FeAuBi3 [P21/m] | DFT-PBEsol | unit cell volume (10 atoms): 241.1 Å³
La2P [Pnnm] | GAM | unit-cell volume: 206.9 Å³ | number of formula units Z: 2
half-Heusler MgAuSn | MACE-MPA-0 (machine-learned potential) | unit cell volume: 276.1 Å³ | number of atoms in the cell: 12
Th2Se3S [P2_1] | r2SCAN+rVV10 | unit-cell volume (12 atoms): 341.2 Å³
La2InSi2 [Immm] | DFT-PBEsol | volume of the conventional unit cell (Z = 2): 242.4 Å³
cobalt disilicide [P4/mmm] | OFR2 | unit-cell volume: 37.00 Å³ | number of formula units Z: 1
Ti3P [Pm-3n] | optB88-vdW | cell volume V (Z = 2): 118.4 Å³
SrHg [R-3m] | DFT-PBEsol | unit cell volume (hexagonal axes, 6 atoms): 180.8 Å³
Ti2NbCN2 [I4/mmm] | DFT (LDA) | cell volume (Z = 2): 117.1 Å³
Sr3OS2 [P-3m1] | SevenNet-l3i5 (machine-learned potential) | cell volume (6 atoms): 144.8 Å³
SiGe4C [P3m1] | DFT-r2SCAN | cell volume (Z = 1): 112.4 Å³ | volume per atom: 18.73 Å³
CaTlScN2 [R3m] | DFT-PBEsol | unit cell volume (hexagonal axes, Z = 3): 233.9 Å³
CuMnF5 [P2_1/c] | PBE+U | cell volume: 364.6 Å³ | number of formula units Z: 4
ReMoO6 [P4/mmm] | DFT-PBEsol | unit cell volume: 107.8 Å³ | number of atoms in the cell: 8
MnZn2Al6 [P-62c] | DFT-r2SCAN (remark: doubtful) | unit-cell volume (Z = 2): 270.4 Å³
La2Pd5Sn3 [Ibam] | DFT-r2SCAN | cell volume: 878.0 Å³ | number of formula units Z: 4 | volume per atom: 21.95 Å³
Rb4K4Ag4AsP3 [Cm] | DFT-PBEsol | unit cell volume: 935.2 Å³ | number of formula units Z: 2
AlInGa4SeS5 [Cm] | PET-MAD-S 1.6+D3(BJ) (machine-learned potential) | unit-cell volume: 547.8 Å³ | number of atoms in the cell: 24
SnGe4Te5 [R3m] | r2SCAN+rVV10 | volume of the unit cell (hexagonal axes, 30 atoms): 842.1 Å³
C12H14N2NiO8 [P-1] | r2SCAN+rVV10 | volume of the unit cell (Z = 2): 656.4 Å³ | volume per atom: 8.870 Å³
ScIn2GaO6 [R3] | DFT-r2SCAN | unit cell volume (hexagonal axes): 352.7 Å³ | number of formula units Z: 3
LaNiSb [P6_3/mmc] | rMS-RPBEl | unit cell volume: 141.6 Å³ | number of formula units Z: 2
Pd6CuTe [C2/m] | DFT-r2SCAN | unit cell volume (Z = 2): 246.1 Å³ | volume per atom: 15.38 Å³
β-silicon carbide | PET-OMat-S (machine-learned potential) | volume of the conventional unit cell: 83.81 Å³ | number of atoms in the cell: 8
V3Mn3C4 [C2/m] | DFT-r2SCAN | unit cell volume: 408.8 Å³ | number of formula units Z: 4 | volume per atom: 10.22 Å³
TiPd3 [Pmmn] | DFT-PBEsol | unit-cell volume: 116.3 Å³ | number of formula units Z: 2
Pb3Ge2Te5 [R-3m] | PET-OMat-S (machine-learned potential) | cell volume V (hexagonal axes, Z = 3): 957.5 Å³ | volume per atom: 31.92 Å³
Li2TeO3 [Cc] | DFT (LDA) | volume of the conventional unit cell (24 atoms): 281.5 Å³ | volume per atom: 11.73 Å³
Ti2CuAl [P4/mmm] | DFT-PBE | volume of the unit cell: 61.10 Å³ | number of formula units Z: 1 | volume per atom: 15.28 Å³
LaIn2BiTe4 [P2/m] | r2SCAN+SOC | volume of the unit cell: 284.2 Å³ | number of atoms in the cell: 8 | volume per atom: 35.52 Å³
Ga4AlAsSb4 [R3m] | DFT-HSE06 | cell volume (hexagonal axes): 834.8 Å³ | number of atoms in the cell: 30
Mg3Sr [Fm-3m] | DFT-r2SCAN | unit-cell volume: 453.6 Å³ | number of atoms in the cell: 16